crystal; system; functional; ionization potential (IP) [eV]
ordered GeSe0.75Te0.25; nanosheet; DFT-HSE06; 4.34